First-principles data

SrTlSb (#62) / r²SCAN+rVV10 / volume of the unit cell (Z = 4) 403.0 Å³
CdHgZnS$_3$ (#44) / r2SCAN / volume of the unit cell (Z = 2) 281.9 Å³
Na$_5$AgP$_2$ (#31) / r2SCAN / volume of the unit cell 364.5 Å³ / number of formula units Z 2
CsFeP (#129) / r2SCAN / volume of the unit cell 199.3 Å³ / number of atoms in the cell 6 / volume per atom 33.22 Å³
Hf$_3$TiN (#38) / PET-OMAD-S (machine-learned potential) / volume of the unit cell 170.8 Å³ / number of formula units Z 2
TaSbO$_5$ (#107) / PBE / volume of the unit cell 265.5 Å³ / number of atoms in the cell 14
TaW (#10) / r2SCAN / volume of the unit cell 134.5 Å³ / number of atoms in the cell 8
Ba$_2$Au$_6$Tl$_5$Pb (#6) / PBEsol / volume of the unit cell 355.4 Å³ / number of formula units Z 1 / volume per atom 25.39 Å³
Ni$_2$AgSn (#225) / r2SCAN / volume of the unit cell (16 atoms) 229.5 Å³
CsTlSe (#62) / PBE / volume of the unit cell (12 atoms) 492.1 Å³
SrMgIn$_2$O$_5$ (#55) / r2SCAN / volume of the unit cell 458.3 Å³ / number of atoms in the cell 36
CdZnGeO$_4$ (#51) / LDA / volume of the unit cell (14 atoms) 159.6 Å³ / volume per atom 11.40 Å³
CaGeSi (P3m1) / r2SCAN / volume of the unit cell 66.66 Å³ / number of formula units Z 1
Na$_4$TlVO$_4$ (#59) / PBE+U / volume of the unit cell 337.4 Å³ / number of formula units Z 2
CuSn$_2$As$_3$ (#9) / PBEsol / volume of the unit cell (Z = 4) 607.3 Å³ / volume per atom 25.30 Å³
Nb$_2$MoO$_8$ (#8) / r²SCAN+rVV10 / volume of the unit cell 263.3 Å³ / number of atoms in the cell 22
Nb3Ag (P2/m) / r2SCAN / volume of the unit cell (Z = 1) 71.08 Å³
Pb$_2$ZrSnO$_6$ (#25) / LDA / volume of the unit cell (10 atoms) 136.4 Å³
In$_3$Bi$_6$SbAs$_2$ (#12) / PBEsol / volume of the unit cell 690.6 Å³ / number of formula units Z 2
Cs$_3$OI (#194) / r²SCAN+rVV10 / volume of the unit cell 389.0 Å³ / number of formula units Z 2
GaBP2 (R3m) / PET-OMAD-S+D3(BJ) (machine-learned potential) / volume of the unit cell (hexagonal axes, 12 atoms) 181.8 Å³
CrOCl (#59) / r2SCAN / volume of the unit cell 98.88 Å³ / number of formula units Z 2
NaAg2I3 (Cc) / r²SCAN+rVV10 / volume of the unit cell 892.1 Å³ / number of formula units Z 4
ScAuGe (F-43m) / LDA / volume of the unit cell 231.5 Å³ / number of atoms in the cell 12